Calculated properties

[MACE-MPA-0 (machine-learned potential)] Au (Im-3m): cell volume (2 atoms) = 36.42 Å³
[PET-OMAD-S (machine-learned potential)] Ti4CuGa5 (P4/m): cell volume (Z = 1) = 147.9 Å³
[GGA-PBEsol] K2RbTlCd2Si2S8 (No. 16): cell volume (Z = 1) = 383.4 Å³, volume per atom = 23.96 Å³
[GGA-PBEsol] EuSnO2S (No. 123): cell volume (5 atoms) = 84.42 Å³, volume per atom = 16.88 Å³
[r²SCAN] zinc-blende AlP: cell volume = 163.9 Å³, number of atoms in the cell = 8, volume per atom = 20.49 Å³
[GGA-PBEsol] A15 Mo3Ge: cell volume (8 atoms) = 118.5 Å³
[r²SCAN] V7Pd (No. 229): cell volume (16 atoms) = 213.3 Å³, volume per atom = 13.33 Å³
[DFT-LDA] L21 Au2HfIn: cell volume = 291.8 Å³, number of atoms in the cell = 16
[GGA-PBEsol] Fr3CsBr4F4 (No. 38): cell volume (Z = 2) = 750.1 Å³
[mBEEF] MgSiPAs (No. 24): cell volume = 350.6 Å³, number of atoms in the cell = 16
[GGA-PBEsol] Lu3InSe6 (No. 43): cell volume = 2090 Å³, number of atoms in the cell = 80
[PET-OMat-S (machine-learned potential)] GeSiO4 (No. 5): cell volume = 386.9 Å³, number of formula units Z = 4
[GAM] MgSbS (No. 31): cell volume = 145.2 Å³, number of atoms in the cell = 6
[r²SCAN] MnFeGe2 (No. 4): cell volume (Z = 2) = 108.8 Å³
[r²SCAN] Ni9Sn (P-3m1): cell volume (Z = 2) = 227.8 Å³
[SevenNet-0 (machine-learned potential)] Pd6Te5S (No. 155) (remark: doubtful: it relaxed to a cell whose proportions differ from the given one's by over 8%): cell volume (hexagonal axes, 36 atoms) = 765.2 Å³
[MACE-MPA-0 (machine-learned potential)] YHf2Co3 (No. 123): cell volume (6 atoms) = 99.68 Å³
[r²SCAN] α-Rh2O3: cell volume (hexagonal axes, 30 atoms) = 318.6 Å³
[r2SCAN+rVV10] NbSeS3 (P-1): cell volume = 225.0 Å³, number of atoms in the cell = 10, volume per atom = 22.50 Å³
[rSCAN] Pd4S (P-421c): cell volume = 148.8 Å³, number of formula units Z = 2, volume per atom = 14.88 Å³
[r2SCAN+rVV10] Y2CdSe4 (No. 74): cell volume = 747.6 Å³, number of atoms in the cell = 28
[r2SCAN+SOC] HfPtAl (No. 194): cell volume (Z = 2) = 102.4 Å³
[HSE] Ru4Ni5 (I4/mmm): cell volume (Z = 2) = 212.3 Å³
[DFT-LDA] Ga6TeSe2S3 (No. 156): cell volume = 271.9 Å³, number of formula units Z = 1
[HSE] Ag2ZnPtO4 (P2/m): cell volume (Z = 1) = 104.1 Å³
[PET-MAD-S 1.6 (machine-learned potential)] Y4SnN2S (No. 187): cell volume = 154.3 Å³, number of formula units Z = 1, volume per atom = 19.29 Å³
[GGA-PBEsol] LaCuAl3 (No. 42): cell volume = 383.7 Å³, number of formula units Z = 4
[GGA-PBEsol] beta-MoGe2: cell volume = 90.26 Å³, number of formula units Z = 2, volume per atom = 15.04 Å³
[HSE] Rb4HfSe4 (No. 121): cell volume (Z = 2) = 916.3 Å³
[HSE] KTlAu2I4 (I222): cell volume (Z = 2) = 669.3 Å³, volume per atom = 41.83 Å³
[r2SCAN+rVV10] Ag2Sb2MnSe6 (No. 12): cell volume = 513.9 Å³, number of formula units Z = 2
[GGA-PBEsol] half-Heusler ScNiSb: cell volume = 219.9 Å³, number of formula units Z = 4